Simulation summary

Nb₄SeS₇ (P3m1, No. 156) was studied in r2SCAN+rVV10, where its conventional cell volume equals 238.5 Å³ and its number of formula units Z equals 1.

Within DFT-PBE, V₆Co₈Ni₈Ge₇ (vanadium cobalt nickel germanide) (Fm3̄m, No. 225) is found to have a unit cell volume of 1419 Å³ and a number of formula units Z of 4.

Within DFT-PBE, Pt₅InP (platinum indium phosphide) (P4/mmm, No. 123) is found to have a unit-cell volume (7 atoms) of 113.0 Å³.

Mg₂Na₂CS (Pmm2, No. 25) was studied in PET-OMAD-S (machine-learned potential), where its volume of the conventional unit cell (Z = 1) equals 123.2 Å³ and its volume per atom equals 20.53 Å³.

Within rigid-ion Morse (force field), SrCaTi2O6 (Pmm2) (remark: doubtful) is found to have a volume of the unit cell of 117.3 Å³ and a number of atoms in the cell of 10.

Within PET-OMAD-S (machine-learned potential), Sb₃V₃N₈ (Pm, No. 6) is found to have a cell volume (Z = 1) of 223.9 Å³.

Within DFT (r2SCAN), scheelite WCaO₄ is found to have a cell volume of 311.8 Å³ and a number of atoms in the cell of 24.

Within DFT (r2SCAN), TaVN₂ (tantalum vanadium nitride) (P6̄m2, No. 187) is found to have a unit cell volume of 38.46 Å³ and a number of formula units Z of 1.

Cs₂NaInH₆ (cesium sodium indium hydride) (Fm3̄m, No. 225) was studied in OFR2, where its volume of the conventional unit cell equals 667.9 Å³ and its number of formula units Z equals 4.

Within DFT-PBEsol, Ba₂HfMoO₆ (barium hafnium molybdenum oxide) (Fm3̄m, No. 225) is found to have a unit cell volume (40 atoms) of 542.1 Å³ and a volume per atom of 13.55 Å³.

Within DFT-PBE, ZrGe (zirconium germanide) (Fm3̄m, No. 225) is found to have a volume of the unit cell (Z = 4) of 165.7 Å³ and a volume per atom of 20.71 Å³.

ZnHg₅S₄Te₂ (P3m1, No. 156) was studied in DFT-PBEsol, where its cell volume equals 327.3 Å³ and its number of atoms in the cell equals 12.

intermetallic La₃Cu₄Au₂ (C2/m, No. 12) was studied in DFT (r2SCAN), where its volume of the unit cell equals 395.1 Å³ and its number of formula units Z equals 2.

Within DFT-PBEsol, ScYAl2N4 (P4mm) is found to have a cell volume V of 87.18 Å³, a number of atoms in the cell of 8 and a volume per atom of 10.90 Å³.

Cd₇Se₅Te₂ (R3m, No. 160) was studied in Stillinger-Weber (force field), where its conventional cell volume (hexagonal axes, 42 atoms) equals 1234 Å³.

Within DFT (r2SCAN), Rb2LiTbCl6 (Fm-3m) is found to have a conventional cell volume (40 atoms) of 1113 Å³.

Within hybrid DFT (HSE06), La₂CuZnSi₂ (lanthanum copper zinc silicide) (Amm2, No. 38) is found to have a volume of the unit cell (12 atoms) of 265.5 Å³.

Within DFT-PBE, Ti5Mn4Bi4 (R3m) is found to have a conventional cell volume (hexagonal axes) of 749.2 Å³, a number of atoms in the cell of 39 and a volume per atom of 19.21 Å³.

Within r2SCANh, Sn₂Ag₃Ge₃P₆ (I4̄3m, No. 217) is found to have a volume of the unit cell of 1169 Å³, a number of formula units Z of 4 and a volume per atom of 20.87 Å³.

NbWSn₂S₈ (niobium tungsten tin sulfide) (Cm, No. 8) was studied in PBE+D3(BJ), where its cell volume (Z = 2) equals 490.5 Å³.

Within DFT-PBEsol, intermetallic RuGa (Immm, No. 71) is found to have a unit cell volume (Z = 4) of 112.4 Å³ and a volume per atom of 14.05 Å³.

Within DFT-PBEsol, BiSbS₃ (Immm, No. 71) is found to have a unit cell volume (20 atoms) of 475.7 Å³.

Within DFT (r2SCAN), TaNbRu2Co2 (Imm2) is found to have a conventional cell volume of 166.9 Å³ and a number of formula units Z of 2.

Within PET-OMat-S (machine-learned potential), Sc₃GaO₆ (scandium gallium oxide) (R3, No. 146) is found to have a volume of the conventional unit cell (hexagonal axes, Z = 3) of 344.8 Å³.

Within vdW-DF3-opt2, La₂OTe₄ (Amm2, No. 38) is found to have a cell volume V (Z = 4) of 798.8 Å³ and a volume per atom of 28.53 Å³.

Mo₃CAs (Cmcm, No. 63) was studied in hybrid DFT (HSE06), where its cell volume equals 267.0 Å³ and its number of atoms in the cell equals 20.

Within DFT-PBEsol, MoLi₃Se₃F₃ (R3, No. 146) is found to have a volume of the conventional unit cell (hexagonal axes, 30 atoms) of 488.5 Å³ and a volume per atom of 16.28 Å³.

Within rev-vdW-DF2, Sn₄S₄Se₃Te (P3m1, No. 156) is found to have a unit cell volume (12 atoms) of 303.4 Å³.

Ca₃STe₂ (P3̄m1, No. 164) was studied in DFT-PBEsol, where its unit-cell volume (Z = 1) equals 167.9 Å³ and its volume per atom equals 27.98 Å³.

Within DFT (r2SCAN), Ba₃Si₃ON₅Cl (Cc, No. 9) is found to have a unit cell volume of 867.9 Å³ and a number of atoms in the cell of 52.

FeTeO3F (P21/c) was studied in DFT-PBEsol (remark: not the ground state), where its unit cell volume equals 312.7 Å³ and its number of atoms in the cell equals 24.

AgTaO₃ (silver tantalum oxide) (C2/m, No. 12) was studied in DFT (r2SCAN), where its cell volume V (40 atoms) equals 572.2 Å³ and its volume per atom equals 14.30 Å³.